formula	space group	functional	result
AlO	I4/mmm	HSE06	unit cell volume (Z = 4) 101.9 Å³
Ta4W5	P-3m1, #164	PBEsol	unit cell volume (9 atoms) 147.6 Å³